DFT results

DFT (PBEsol) predicts that Ta₂WMoSi₈ [Cmm2] has a cell volume V of 332.9 Å³ and a number of formula units Z of 2.